| Formula | Symmetry | Functional | Cl adsorption energy (RPBE) [eV] | OH adsorption energy (RPBE) [eV] | RPBE adsorption energy of Cl relative to that of OH [eV] |
|---|---|---|---|---|---|
| Al2NiPt (110) surface | Fm-3m | RPBE | -0.84 | -0.65 | -0.18 |